Computed values

When hexagonal Sn$_{2}$Fe$_{3}$Sb (#191) is calculated with DFT (PBE), the unit cell volume (6 atoms) is 109.6 Å³. We ran r2SCAN meta-GGA on monoclinic HfK$_{2}$Te$_{3}$ (#12) and found that its unit cell volume is 846.0 Å³ and its number of atoms in the cell is 24. We ran MACE-MPA-0 (machine-learned potential) on rhombohedral Al$_{2}$Ga$_{3}$P$_{2}$As$_{3}$ (#160) and found that its unit cell volume (hexagonal axes) is 671.0 Å³ and its number of formula units Z is 3. We ran rev-vdW-DF2 on tetragonal SnTe$_{2}$ (#139) and found that its unit cell volume (12 atoms) is 398.5 Å³ and its volume per atom is 33.21 Å³. When monoclinic RuGdSr$_{2}$O$_{6}$ (#14) is calculated with PBE+U, the unit cell volume (Z = 2) is 285.6 Å³ and the volume per atom is 14.28 Å³. We ran DFT (PBEsol) on tetragonal Mn$_{3}$Ti$_{2}$Sc (#123) and found that its unit cell volume (6 atoms) is 82.66 Å³. We ran r2SCAN+rVV10 on tetragonal Ni$_{3}$K$_{2}$Cs$_{2}$F$_{10}$ (#139) and found that its unit cell volume (34 atoms) is 499.5 Å³. When tetragonal HgZr$_{2}$ (#139) is calculated with r2SCAN meta-GGA, the unit cell volume is 134.5 Å³ and the number of atoms in the cell is 6.